Computed values

| Crystal | Theory | μ_spin(W) [μB] |
|---|---|---|
| Magnéli phase W₁₈O₄₉ | vdW-DF2 | 0.00 |